Simulation summary

rock salt lead selenide | PBE | cell volume: 239.3 Å³ | number of atoms in the cell: 8 | volume per atom: 29.91 Å³